- GaN/AlGaN (Al fraction 0.125) heterojunction (substrate: AlN(0001)): HSE06 + SOC (remark: this method failed a lab check: barrier for holes) ΔEv (GaN relative to Al0.125Ga0.875N) 0.114 eV
- Sr4WSnO8 (space group P4/mmm), +3% uniaxial strain along [100]: MACE-MPA-0 (machine-learned potential) volume 15 Å3/atom
- rhombohedral AgSr (space group R-3m): HSE06 hybrid DFT frequency of the lowest Γ-point optical mode (negative values denote imaginary frequencies) 58.59 cm^-1
- olivine-type GeMn2Se4, at a temperature of 300 K: r2SCAN meta-GGA median MFP of heat-carrying phonons 24 nm, median group velocity of heat-carrying phonons 2.0 km s⁻¹, median heat-carrier lifetime 10 ps
- monoclinic AgPd4Te (space group P2_1/m): r2SCAN meta-GGA CIE L* 79, redness (a*) 3, b* value 2, CIE 1976 a,b chroma 3
- tetragonal AlB2Ru5Ti2 (space group P4/mbm): r2SCAN meta-GGA g(EF) 0.54 per eV per atom
- monoclinic Cu2GeY2 (space group C2/m): DFT (PBEsol) electronic density of states near the Fermi level (within about 0.4 eV) 0.630 states/eV per atom
- monoclinic Sn2Te5 (space group C2/m), at a temperature of 300 K: r2SCAN+rVV10 frequency below which phonons contribute 50% of κL in 100 nm grains 35 cm^-1, frequency below which phonons contribute 90% of κL in 100 nm grains 89 cm^-1
- rhombohedral Ba2ClP (space group R-3m): r2SCAN + SOC (remark: The undoped crystal's own electrons and holes change the coefficient by 10 μV/K or more up to 10¹⁸ per cm³ at 900 K, and the second set's often at heavier doping and lower temperature too. Those values hang on the gap, and on giving electrons and holes the same relaxation time. r2SCAN usually makes a gap too narrow. HSE06 gives these bands a gap of 1.81 eV) undoped Seebeck coefficient at 900 K -736 μV/K
- tetragonal IrPt4Rh5 (space group P4/mmm): r2SCAN meta-GGA (remark: metallic, and in good metals electrons carry most of the heat) ratio of bulk modulus to shear modulus 2.13, longitudinal sound velocity 5.10 km s⁻¹, transverse elastic wave velocity vt 2.74 km s⁻¹, average sound velocity 3.06 km s⁻¹, Debye characteristic temperature 374 K, lower limit of lattice thermal conductivity 0.99 W/m-K
- monoclinic GeTe4Zr4 (space group C2/m): r2SCAN+rVV10 bulk elastic modulus 57 GPa
- GaN (space group P42/mnm): r2SCAN meta-GGA a-axis lattice thermal conductivity at 300 K (r2SCAN, phonon BTE) 138.32 W/m-K, κ_lat,b (300 K, BTE, r2SCAN) 138.32 W/m-K, lattice contribution to the c-axis thermal conductivity at 300 K from Boltzmann transport theory at the r2SCAN level 198.89 W/m-K, phonon mean free path at which the normalized cumulative κL reaches 0.5 (BTE with r2SCAN, T = 300 K) 766.8 nm, average LTC at 300 K excluding isotope scattering, from r2SCAN Boltzmann transport calculations 170.56 W/m-K, fractional four-phonon contribution to the inverse lifetime of heat-carrying phonons at 300 K from Boltzmann transport theory at the r2SCAN level 4.4 %; vs experiment: GaN (P63mc): thermal conductivity = 2 W/(cm K) (single crystal, 1e+18 carriers per cm³, in the basal plane, 298 K, n-type, laser flash), thermal conductivity = 2 W/(cm K) (single crystal, 1e+18 carriers per cm³, along c, 298 K, n-type, laser flash)
- CsCuCdF6 (space group Imma): r2SCAN meta-GGA net magnetization 0.0 μ_B/atom
- tetragonal Ge2RhSc2 (space group P4/mbm): r2SCAN meta-GGA wavelength of the reflectance dip 530 nm, reflectance at the dip minimum 45 %
- cubic F6SnSr (space group Fm-3m), F monovacancy (VF): r2SCAN with HSE06 band edges ZPL (h⁺ capture at q = 0) 5.16 eV, structural relaxation energy after a defect of charge 0 captures a hole 2.28 eV, ⟨ħω⟩ (h⁺ capture, initial q = 0) 45 meV, lower-bound Huang-Rhys factor for capture of a hole by the defect with charge 0 50.9, classical barrier ΔEb for non-radiative hole capture in the 0 charge state 0.91 eV, photoluminescence peak energy for radiative recombination of a valence-band hole with the defect in charge state 0 2.88 eV
- hexagonal Au2CaScSi2 (space group P-6m2): r2SCAN meta-GGA stiffness coefficient c11 208 GPa, stiffness coefficient c12 78.4 GPa, stiffness coefficient c13 51.6 GPa, stiffness coefficient c33 93.6 GPa, stiffness coefficient c44 53.4 GPa
- monoclinic Cl3CuRb (space group C2/c): r2SCAN+rVV10 rms atomic displacement of rubidium per Cartesian direction at 298 K 0.180 Å, rms atomic displacement of copper per Cartesian direction at 298 K 0.141 Å, rms atomic displacement of chlorine per Cartesian direction at 298 K 0.150 Å
- triclinic C15H13MnNO5 (space group P-1): r2SCAN+rVV10 shifted to the HSE06 gap calculated absorption threshold measured from the band-gap energy 0.11 eV, photon energy hν at the 10 per micron onset of direct absorption 2.98 eV, direct contribution to the absorption coefficient at 589 nm 0.00 per μm, ideal solar cell efficiency for a 0.5 μm thick absorber with direct absorption only 8.3 %
- monoclinic ordered Ta5Mo0.5W0.5 (space group C2/m), (001) plane strained biaxially by -1.5%: EAM (force field) frequency of the lowest Γ-point optical mode (negative values denote imaginary frequencies) 70.01 cm^-1
- orthorhombic IrMg6Rh5 (space group Immm): r2SCAN meta-GGA g(EF) 0.48 per eV per atom
- rhombohedral NiO24P6Ti3V2 (space group R3), at a temperature of 300 K: r2SCAN+U lattice thermal conductivity 4.0 W/m-K, lattice thermal conductivity without isotope scattering 4.0 W/m-K, lattice thermal conductivity at a grain size of 100 nm 2.8 W/m-K, thermal diffusivity due to phonons 1.8 mm²/s, isochoric heat capacity per unit volume 2.23 MJ/(m³ K), specific-heat-weighted anharmonic phonon linewidth in percent of frequency 2.1
- monoclinic AgFrGeO3 (space group C2/m): r2SCAN meta-GGA electron effective mass mn* (density of states) 0.55 m_0, effective density of states in the conduction band at 300 K 1e+19 per cm³, CB1–CB2 separation 1.89 eV, hole mass 1.2 m_0, m*_DOS,h 2.6 m_0, effective valence band density of states (300 K) 1.1e+20 per cm³
- BaTiO3/NaTaO3 on NaTaO3(001): a dielectric-dependent hybrid + SOC ΔEv (BaTiO3 relative to NaTaO3) 0.729 eV, calculated Eg(BaTiO3) 3.199 eV, calculated Eg(NaTaO3) 4.481 eV
- hexagonal CaGa4Mg (space group P6/mmm): vdW-DF-cx electronic density of states near the Fermi level (within about 0.2 eV) 0.396 states/eV per atom